First-principles data

rhombohedral Nb2 O3 [R-3] / r2SCAN meta-GGA / shear modulus G 70.6 GPa / Young's modulus 184 GPa / Poisson's ratio σ 0.30 / density ρ 5.69 g cm⁻³ / bulk modulus (K) 155 GPa / universal anisotropy index (5G_V/G_R + K_V/K_R − 6) 0.81
B1 ScP / r2SCAN meta-GGA / shear modulus G 70 GPa / Young's modulus 171 GPa
monoclinic Ca1 Ir1 O6 Zn2 [C2/c] / r2SCAN meta-GGA / shear modulus G 42.4 GPa / Young's modulus 115 GPa / Poisson's ratio σ 0.36 / density ρ 6.23 g cm⁻³ / bulk modulus (K) 135 GPa / universal anisotropy index (5G_V/G_R + K_V/K_R − 6) 1.6
Dy2OS2 [Pnma] / r2SCAN meta-GGA / shear modulus G 40.2 GPa / Young's modulus 104 GPa / Poisson's ratio σ 0.30 / density ρ 6.78 g cm⁻³ / bulk modulus (K) 85.3 GPa / universal anisotropy index (5G_V/G_R + K_V/K_R − 6) 0.47
hexagonal Au1 Sn1 Tb1 [P6_3mc] / r2SCAN meta-GGA / shear modulus G 47.5 GPa / Young's modulus 121 GPa / Poisson's ratio σ 0.27 / density ρ 11.1 g cm⁻³ / bulk modulus (K) 84.7 GPa / universal anisotropy index (5G_V/G_R + K_V/K_R − 6) 0.24
orthorhombic La3 Ni2 Pd2 Si4 [Immm] / r2SCAN meta-GGA / shear modulus G 44.6 GPa / Young's modulus 118 GPa / Poisson's ratio σ 0.32 / density ρ 6.66 g cm⁻³ / bulk modulus (K) 108 GPa / universal anisotropy index (5G_V/G_R + K_V/K_R − 6) 0.15
hexagonal Al1 Au1 Pd1 Zr1 [P6_3mc] / r2SCAN meta-GGA / shear modulus G 63.5 GPa / Young's modulus 168 GPa / Poisson's ratio σ 0.32 / density ρ 9.89 g cm⁻³ / bulk modulus (K) 156 GPa / universal anisotropy index (5G_V/G_R + K_V/K_R − 6) 0.17
tetragonal Cu2 Mg1 O4 [I4_1/amd] / r2SCAN meta-GGA / shear modulus G 29.3 GPa / Young's modulus 78.7 GPa / Poisson's ratio σ 0.34 / density ρ 4.55 g cm⁻³ / bulk modulus (K) 65.3 GPa / universal anisotropy index (5G_V/G_R + K_V/K_R − 6) 8.5
cubic Bi4 Rh4 Sr3 [I-43m] / r2SCAN+rVV10 / shear modulus G 22.7 GPa / Young's modulus 62.3 GPa / Poisson's ratio σ 0.37 / density ρ 8.86 g cm⁻³ / bulk modulus (K) 80.4 GPa / universal anisotropy index (5G_V/G_R + K_V/K_R − 6) 0.21
orthorhombic O3 Rh1 Sr1 [Cmcm] / r2SCAN meta-GGA / shear modulus G 84.9 GPa / Young's modulus 218 GPa / Poisson's ratio σ 0.28 / density ρ 6.55 g cm⁻³ / bulk modulus (K) 163 GPa / universal anisotropy index (5G_V/G_R + K_V/K_R − 6) 0.42
Ce4PtO9 [Fmmm] / r2SCAN meta-GGA / shear modulus G 70 GPa / Young's modulus 187 GPa
rhombohedral Bi1 Cr1 O3 [R3c] / r2SCAN+U / shear modulus G 76.8 GPa / Young's modulus 194 GPa / Poisson's ratio σ 0.27 / density ρ 8.58 g cm⁻³ / bulk modulus (K) 133 GPa / universal anisotropy index (5G_V/G_R + K_V/K_R − 6) 0.21; vs lab value: Bi1 Cr1 O3 (perovskite, C2/c): density 8.715 g/cm³ (from unit-cell volume)
Ca2Rh3In [R-3m] / r2SCAN meta-GGA / shear modulus G 43.8 GPa / Young's modulus 116 GPa / Poisson's ratio σ 0.32 / density ρ 7.29 g cm⁻³ / bulk modulus (K) 110 GPa / universal anisotropy index (5G_V/G_R + K_V/K_R − 6) 0.50
cubic Ga1 Zr3 [Pm-3n] / r2SCAN meta-GGA / shear modulus G 54 GPa / Young's modulus 139 GPa
tetragonal Ag2 Au5 Mg1 [I4/mmm] / r2SCAN meta-GGA / shear modulus G 30.7 GPa / Young's modulus 85.1 GPa / Poisson's ratio σ 0.39 / density ρ 14.7 g cm⁻³ / bulk modulus (K) 127 GPa / universal anisotropy index (5G_V/G_R + K_V/K_R − 6) 0.62
tetragonal Nb5 Se4 [I4/m] / r2SCAN meta-GGA / shear modulus G 54 GPa / Young's modulus 141 GPa
Y3MgRh3Zn2 [Amm2] / r2SCAN meta-GGA / shear modulus G 35.3 GPa / Young's modulus 94.8 GPa / Poisson's ratio σ 0.34 / density ρ 6.98 g cm⁻³ / bulk modulus (K) 99.7 GPa / universal anisotropy index (5G_V/G_R + K_V/K_R − 6) 0.48
ScNbIr2Sb2 [Pmn21] / r2SCAN meta-GGA / shear modulus G 73.6 GPa / Young's modulus 191 GPa / Poisson's ratio σ 0.30 / density ρ 10.4 g cm⁻³ / bulk modulus (K) 160 GPa / universal anisotropy index (5G_V/G_R + K_V/K_R − 6) 0.03
cubic Be2 Si1 [Fm-3m] / r2SCAN meta-GGA / shear modulus G 60 GPa / Young's modulus 150 GPa
RbKMgCl4 [Pnma] / r2SCAN meta-GGA / shear modulus G 4 GPa / Young's modulus 10 GPa
tetragonal Cu3 Ge4 Pd1 Sr2 [P-4m2] / r2SCAN meta-GGA / shear modulus G 36.0 GPa / Young's modulus 94.2 GPa / Poisson's ratio σ 0.31 / density ρ 6.75 g cm⁻³ / bulk modulus (K) 81.4 GPa / universal anisotropy index (5G_V/G_R + K_V/K_R − 6) 0.23
trigonal Ag1 F6 Rh1 Zn1 [P-31c] / r2SCAN meta-GGA / shear modulus G 16.2 GPa / Young's modulus 44.3 GPa / Poisson's ratio σ 0.37 / density ρ 5.13 g cm⁻³ / bulk modulus (K) 50.2 GPa / universal anisotropy index (5G_V/G_R + K_V/K_R − 6) 0.98
orthorhombic S2 Sc4 Zn1 [Cmcm] / r2SCAN meta-GGA / shear modulus G 46 GPa / Young's modulus 117 GPa
cubic Co1 Rh1 Sc1 Zr1 [F-43m] / r2SCAN meta-GGA / shear modulus G 66.7 GPa / Young's modulus 173 GPa / Poisson's ratio σ 0.30 / density ρ 7.38 g cm⁻³ / bulk modulus (K) 141 GPa / universal anisotropy index (5G_V/G_R + K_V/K_R − 6) 0.01
RbTl2I3 [P-3m1] / r2SCAN meta-GGA / shear modulus G 8 GPa / Young's modulus 20 GPa
Na12V4O15(O2) [P1] / r2SCAN meta-GGA / shear modulus G 17 GPa / Young's modulus 45 GPa
Ca2BiSbO6 [R3] / r2SCAN meta-GGA / shear modulus G 52.9 GPa / Young's modulus 139 GPa / Poisson's ratio σ 0.31 / density ρ 5.92 g cm⁻³ / bulk modulus (K) 116 GPa / universal anisotropy index (5G_V/G_R + K_V/K_R − 6) 0.49
monoclinic Ba1 O7 Te3 [P2_1/c] / r2SCAN meta-GGA / shear modulus G 19.7 GPa / Young's modulus 50.4 GPa / Poisson's ratio σ 0.28 / density ρ 5.73 g cm⁻³ / bulk modulus (K) 36.6 GPa / universal anisotropy index (5G_V/G_R + K_V/K_R − 6) 0.61
tetragonal Ru2 Sb2 Sr1 [I4/mmm] / r2SCAN+rVV10 / shear modulus G 50 GPa / Young's modulus 127 GPa
Sr7CaPd2O12 [R32] / r2SCAN meta-GGA / shear modulus G 60.2 GPa / Young's modulus 152 GPa / Poisson's ratio σ 0.26 / density ρ 5.51 g cm⁻³ / bulk modulus (K) 107 GPa / universal anisotropy index (5G_V/G_R + K_V/K_R − 6) 0.16
Sc6CoAl2 [P-62m] / r2SCAN meta-GGA / shear modulus G 38.8 GPa / Young's modulus 99.1 GPa / Poisson's ratio σ 0.28 / density ρ 3.37 g cm⁻³ / bulk modulus (K) 73.7 GPa / universal anisotropy index (5G_V/G_R + K_V/K_R − 6) 0.39
orthorhombic F1 Fe1 O1 [Pmc2_1] / r2SCAN+U / shear modulus G 32 GPa / Young's modulus 81 GPa